Calculated properties

C2GaTa4 (No. 63) | r²SCAN | orbital-resolved DOS at EF for Ta 5d (eV⁻¹ per Ta atom) 0.54 | orbital-resolved DOS at EF for Ga 4s (eV⁻¹ per Ga atom) 0.007 | orbital-resolved DOS at EF for Ga 4p (eV⁻¹ per Ga atom) 0.13 | orbital-resolved DOS at EF for C 2p (eV⁻¹ per C atom) 0.086